r2SCAN-L predicts that tetragonal tungsten hemiboride (W2B) in I4/mcm (9 GPa) has a DOS within ~0.2 eV of E_F of 0.552 states/eV per atom.
HSE06 predicts that HfTi2In in Pmmm has a DOS within ~0.2 eV of E_F of 0.816 states/eV per atom, an average v_F of 2.876 10⁵ m/s, a Voigt–Reuss–Hill shear modulus of 53.26 GPa, an aggregate Young's modulus Y (VRH) of 137.1 GPa, a Poisson's ratio from the Hill-averaged bulk and shear moduli of 0.287 and a longitudinal wave speed c_L in a polycrystal of 4.636 km s⁻¹.
r2SCAN gives tetragonal CoPt2Pd2 intermetallic in I4/mmm a DOS within ~0.2 eV of E_F of 0.914 states/eV per atom, a spin polarization around the Fermi energy of -56.64 % and a maximum atom-resolved spin moment of 2.287 μ_B.
r2SCAN predicts that tetragonal hafnium ruthenium antimonide (HfRu2Sb2) in I4/mmm has a DOS within ~0.2 eV of E_F of 0.442 states/eV per atom.
HSE06 gives hexagonal CGeSi2 in P6_3mc ((0001) biaxial strain, ε_∥ = -2.25%, ε_⊥ = 0) a DOS within ~0.2 eV of E_F of 0.147 states/eV per atom.
r2SCAN+rVV10+SOC gives tetragonal Ta2AgPt5 intermetallic in P4/mmm a DOS within ~0.2 eV of E_F of 0.324 states/eV per atom.
r2SCAN predicts that tetragonal Ti3Ir2Pt intermetallic in P4/mmm (+1.2% isotropic strain within the (001) plane) has a DOS within ~0.2 eV of E_F of 0.986 states/eV per atom and an average in-plane normal stress (+ tensile, − compressive) of 3.792 GPa.
PBEsol gives cubic manganese iron arsenide (Mn2FeAs) in F-43m (uniaxial strain ε = +0.5% along [111]) a DOS within ~0.2 eV of E_F of 0.779 states/eV per atom, an average v_F of 1.670 10⁵ m/s, a spin polarization around the Fermi energy of 96.82 %, a maximum atom-resolved spin moment of 2.630 μ_B, a strain energy of 0.262 meV atom⁻¹ and a uniaxial stress σ (positive in tension) of 1.567 GPa.
r2SCAN predicts that the (001) facet of triclinic Pd13Sn2 intermetallic in P-1 (15.4 Å thick film) has a DOS within ~0.2 eV of E_F of 0.966 states/eV per atom.
r2SCAN predicts that orthorhombic FeNi5Pt intermetallic in Imm2 has a DOS within ~0.2 eV of E_F of 1.026 states/eV per atom, a spin polarization around the Fermi energy of -69.33 % and a maximum atom-resolved spin moment of 3.075 μ_B.
HSE06 gives tetragonal tantalum antimonide (Ta3Sb4) in I4/mmm (fixed Zr3Sb4 cell) a DOS within ~0.2 eV of E_F of 0.422 states/eV per atom.
PBEsol predicts that tetragonal V2Tl intermetallic in I4/mmm has a DOS within ~0.2 eV of E_F of 0.688 states/eV per atom, an average v_F of 3.547 10⁵ m/s, a Voigt–Reuss–Hill shear modulus of 85.47 GPa, an aggregate Young's modulus Y (VRH) of 214.3 GPa, an elastic stiffness coefficient c11 of 247.9 GPa and an elastic stiffness coefficient c12 of 114.7 GPa.
LDA predicts that Mo2P3 in P-6m2 (+2.25% biaxial strain in the (0001) plane, other dimensions held) has a DOS within ~0.2 eV of E_F of 0.223 states/eV per atom, a strain energy of 16.20 meV atom⁻¹ and an average in-plane normal stress (+ tensile, − compressive) of 7.489 GPa.
HISS predicts that orthorhombic WMoIrCo intermetallic in Pmmm (-1.2% isotropic strain within the (001) plane) has a DOS within ~0.2 eV of E_F of 0.350 states/eV per atom, an average v_F of 8.561 10⁵ m/s, a strain energy of 7.890 meV atom⁻¹ and an average in-plane normal stress (+ tensile, − compressive) of -7.815 GPa.
SOGGA gives a (100) slab of Ta2Al3 intermetallic (approximately 9 Å thick) a DOS within ~0.2 eV of E_F of 0.408 states/eV per atom.
r2SCAN+rVV10 predicts that α-O4Sr2V(100) surface in I4/mmm (7.6 Å thick film) has a DOS within ~0.2 eV of E_F of 0.154 states/eV per atom, a spin polarization around the Fermi energy of 100 % and a maximum atom-resolved spin moment of 1.155 μ_B.
revTPSS gives cubic tantalum platinum nitride (Ta3PtN) in Pm-3m (fixed V3PtN cell) a DOS within ~0.2 eV of E_F of 0.570 states/eV per atom.
OFR2 predicts that rhombohedral SiSn in R-3m (under uniaxial strain of +1% in the [0001] direction, other dimensions fixed) has a DOS within ~0.2 eV of E_F of 0.214 states/eV per atom, an average v_F of 4.529 10⁵ m/s, a strain energy of 0.757 meV atom⁻¹ and a uniaxial stress σ (positive in tension) of 1.268 GPa.
PBEsol gives Pt4Ni3Ga in I4/mmm a DOS within ~0.2 eV of E_F of 1.204 states/eV per atom, a spin polarization around the Fermi energy of -43.69 %, a maximum atom-resolved spin moment of 0.643 μ_B and an orbital magnetic moment μ_L of the most magnetic species of 0.017 μ_B.
SCAN predicts that Fe3CoNi4 in P4/mmm has a DOS within ~0.2 eV of E_F of 0.613 states/eV per atom, a spin polarization around the Fermi energy of -54.10 % and a maximum atom-resolved spin moment of 2.840 μ_B.
PBEsol predicts that a (0001) slab of Sc4Co2Au intermetallic (thickness: approx. 14 Å, indexing: ordered cell) has a DOS within ~0.2 eV of E_F of 0.665 states/eV per atom.
AM05 gives tetragonal AsBa4Sb in P4/mmm (fixed Sr4SbAs cell) a DOS within ~0.2 eV of E_F of 0.795 states/eV per atom.
PBEsol predicts that monoclinic Ru4Rh3Co intermetallic in Pm (-0.8% isotropic strain within the (001) plane) has a DOS within ~0.2 eV of E_F of 1.104 states/eV per atom, a spin polarization around the Fermi energy of 5.33 %, a maximum atom-resolved spin moment of 1.358 μ_B, a strain energy of 3.522 meV atom⁻¹ and an average in-plane normal stress (+ tensile, − compressive) of -5.258 GPa.
HISS predicts that Sr2Au3Ge in R-3m has a DOS within ~0.2 eV of E_F of 0.403 states/eV per atom.